Calculated properties

| compound | space group | theory | result |
|---|---|---|---|
| TaRuIrAl | #47 | HSEsol | volume of the conventional unit cell (4 atoms) 57.75 Å³; volume per atom 14.44 Å³ |
| Pb2Si | #225 | PET-OMAD-S (machine-learned potential) | unit cell volume (12 atoms) 340.4 Å³; volume per atom 28.37 Å³ |